Simulation summary

rVV10 predicts that He in Pm-3n (remark: doubtful: two programs disagree under rVV10) has a unit cell volume (8 atoms) of 124.9 Å³.